Task: estimate the r²SCAN with HSE06 band edges result for Sc-site Mg in WSc6O12 (R-3) (in the growth that favours it most) (remark: further charges may be stable).
Answer: formation energy (charge +1, Fermi level at VBM) 0.95 eV and formation energy (charge -1, Fermi level at VBM) 2.88 eV

Q: What does r²SCAN with HSE06 band edges give for interstitial H in MgCdSi2As4 (I-4) (in the growth that favours it most)?
A: The formation energy (charge +1, Fermi level at VBM) is 0.77 eV and the formation energy (charge -1, Fermi level at VBM) is 2.78 eV.

Q: What does r²SCAN+rVV10 with HSE06 band edges give for the K self-interstitial in LaKTe2 (R-3m) (in the growth that favours it most)?
A: The formation energy (charge +1, Fermi level at VBM) is -0.60 eV and the formation energy (charge 0, Fermi level at VBM) is 1.55 eV.

Task: estimate the r²SCAN with HSE06 band edges result for O-site F in Ca2SrO3 (P-3m1) (site 1b at 0 0 0.5, in the growth that favours it most).
Answer: formation energy (charge +1, Fermi level at VBM) -3.42 eV and formation energy (charge 0, Fermi level at VBM) 1.55 eV

Task: estimate the r²SCAN with HSE06 band edges result for Sr-site Dy in Ruddlesden-Popper HfSr2O4 (in the growth that favours it most) (remark: The perfect crystal gains by a distortion that a defect or a carrier set off in another calculation, so it is probably unstable at 0 K, and these numbers are for the undistorted form).
Answer: formation energy (charge +1, Fermi level at VBM) -3.32 eV

Task: estimate the r²SCAN with HSE06 band edges result for P-site N in SnAu3P7 (P21/m) (site 4f at 0.17 0.08 0.83, in the growth that favours it most).
Answer: formation energy (charge 0, Fermi level at VBM) 1.71 eV and formation energy (charge -1, Fermi level at VBM) 2.86 eV

Task: estimate the r²SCAN with HSE06 band edges result for Ge-site Ga in K2GeI6O18 (R-3) (in equilibrium with the phases into which the crystal would decompose).
Answer: formation energy (charge +1, Fermi level at VBM) 0.84 eV, formation energy (charge 0, Fermi level at VBM) 0.87 eV and formation energy (charge -1, Fermi level at VBM) 1.75 eV

Q: What does r²SCAN with HSE06 band edges give for a vanadium-on-Zn antisite in BaZn3V2O10H2 (R-3m) (in the growth that favours it most) (remark: By its imaginary polar vibration the perfect crystal would distort at 0 K, and these numbers are for the undistorted form)?
A: The formation energy (charge +3, Fermi level at VBM) is -5.70 eV, the formation energy (charge +2, Fermi level at VBM) is -4.22 eV, the formation energy (charge +1, Fermi level at VBM) is -2.17 eV, the formation energy (charge 0, Fermi level at VBM) is 1.14 eV and the formation energy (charge -1, Fermi level at VBM) is 5.17 eV.

Task: estimate the r²SCAN with HSE06 band edges result for S-site N in paracostibite (cobalt sulfoantimonide) (in the growth that favours it most).
Answer: formation energy (charge 0, Fermi level at VBM) 3.59 eV and formation energy (charge -1, Fermi level at VBM) 4.04 eV

Q: What does r²SCAN with HSE06 band edges give for the Ta vacancy in TaTlS3 (Pnma) (in the growth that favours it most) (remark: further charges may be stable)?
A: The formation energy (charge +1, Fermi level at VBM) is 0.77 eV, the formation energy (charge 0, Fermi level at VBM) is 1.39 eV, the formation energy (charge -1, Fermi level at VBM) is 1.67 eV, the formation energy (charge -3, Fermi level at VBM) is 4.01 eV, the formation energy (charge -4, Fermi level at VBM) is 5.59 eV and the formation energy (charge -5, Fermi level at VBM) is 5.95 eV.

Task: estimate the r²SCAN with HSE06 band edges result for C-site B in Al3ScC3 (P63/mmc) (site 4f at 1/3 2/3 0.09, in the growth that favours it most).
Answer: formation energy (charge +1, Fermi level at VBM) 1.48 eV, formation energy (charge 0, Fermi level at VBM) 1.35 eV and formation energy (charge -1, Fermi level at VBM) 1.39 eV

Task: estimate the r²SCAN with HSE06 band edges result for O-site Cl in ZnMg5O6 (C2/m) (site 8j at 0.25 0.17 0.25, in the growth that favours it most).
Answer: formation energy (charge +1, Fermi level at VBM) 0.03 eV and formation energy (charge 0, Fermi level at VBM) 5.49 eV

Q: What does r²SCAN with HSE06 band edges give for Se-site As in CoBiSe (P213) (in the growth that favours it most)?
A: The formation energy (charge 0, Fermi level at VBM) is 0.87 eV and the formation energy (charge -1, Fermi level at VBM) is 0.88 eV.

Task: estimate the r²SCAN with HSE06 band edges result for H in an interstitial position in aktashite (Hg3Cu6As4S12) (in the growth that favours it most) (remark: further charges may be stable).
Answer: formation energy (charge +1, Fermi level at VBM) 0.89 eV and formation energy (charge -1, Fermi level at VBM) 2.31 eV

Q: What does r²SCAN+rVV10 with HSE06 band edges give for Mg on Cd's site in MgCdSn2As4 (I-4) (in the growth that favours it most)?
A: The formation energy (charge 0, Fermi level at VBM) is -0.03 eV.

Task: estimate the r²SCAN with HSE06 band edges result for a N-on-Al antisite in AlScN2 (Pmc21) (in the growth that favours it most).
Answer: formation energy (charge +2, Fermi level at VBM) 3.44 eV, formation energy (charge +1, Fermi level at VBM) 4.96 eV, formation energy (charge 0, Fermi level at VBM) 6.26 eV, formation energy (charge -1, Fermi level at VBM) 8.82 eV, formation energy (charge -3, Fermi level at VBM) 13.95 eV and formation energy (charge -4, Fermi level at VBM) 17.04 eV

Q: What does r²SCAN+rVV10 with HSE06 band edges give for a Te-on-S antisite in Mg2TeS (P3m1) (in the growth that favours it most) (remark: Its formation energy is below zero at every Fermi level, so either the crystal takes up this defect in bulk, or a competing phase that would limit it isn't listed)?
A: The formation energy (charge 0, Fermi level at VBM) is -0.35 eV.

Q: What does r²SCAN+rVV10 with HSE06 band edges give for Au-site Er in AuK5P2 (P63/mmc) (in the growth that favours it most)?
A: The formation energy (charge +2, Fermi level at VBM) is 2.69 eV, the formation energy (charge +1, Fermi level at VBM) is 2.44 eV, the formation energy (charge 0, Fermi level at VBM) is 3.20 eV and the formation energy (charge -1, Fermi level at VBM) is 4.81 eV.

Q: What does r²SCAN with HSE06 band edges give for a S-on-Zn antisite in Zn5SeS4 (I-4m2) (site 4e at 0 0 0.2, in the growth that favours it most)?
A: The formation energy (charge +2, Fermi level at VBM) is 1.79 eV, the formation energy (charge +1, Fermi level at VBM) is 1.90 eV, the formation energy (charge 0, Fermi level at VBM) is 2.53 eV, the formation energy (charge -1, Fermi level at VBM) is 4.46 eV and the formation energy (charge -2, Fermi level at VBM) is 6.50 eV.

Q: What does r²SCAN+rVV10 with HSE06 band edges give for Ga vacancy in La3ZnGaSe7 (P63) (in the growth that favours it most) (remark: further charges may be stable)?
A: The formation energy (charge +1, Fermi level at VBM) is 2.33 eV, the formation energy (charge -1, Fermi level at VBM) is 3.66 eV, the formation energy (charge -2, Fermi level at VBM) is 4.59 eV and the formation energy (charge -3, Fermi level at VBM) is 5.72 eV.

Task: estimate the r²SCAN with HSE06 band edges result for Li on Sr's site in perovskite SrHfS3 (Pnma) (in the growth that favours it most) (remark: further charges may be stable).
Answer: formation energy (charge +3, Fermi level at VBM) -0.32 eV, formation energy (charge +1, Fermi level at VBM) 1.16 eV and formation energy (charge -1, Fermi level at VBM) 2.15 eV

Task: estimate the r²SCAN with HSE06 band edges result for interstitial Bi in kyawthuite (BiSbO4) (C2/c) (in the growth that favours it most) (remark: further charges may be stable).
Answer: formation energy (charge +5, Fermi level at VBM) -4.66 eV, formation energy (charge +4, Fermi level at VBM) -3.85 eV, formation energy (charge +3, Fermi level at VBM) -3.80 eV, formation energy (charge +2, Fermi level at VBM) -0.59 eV and formation energy (charge +1, Fermi level at VBM) 2.66 eV

Task: estimate the r²SCAN with HSE06 band edges result for O vacancy in BaSO4 (Pnma) (site 8d at 0.08 0.03 0.81, in the growth that favours it most).
Answer: formation energy (charge +2, Fermi level at VBM) -3.67 eV and formation energy (charge 0, Fermi level at VBM) 0.66 eV

Task: estimate the r²SCAN with HSE06 band edges result for O-site F in SrBa3O4 (Cmmm) (site 4i at 0 0.26 0, in the growth that favours it most) (remark: further charges may be stable).
Answer: formation energy (charge +1, Fermi level at VBM) -3.01 eV